Computed values

[r2SCAN] Ge3Si (R3m, rhombohedral): conventional cell volume (hexagonal axes) = 266.0 Å³, number of formula units Z = 3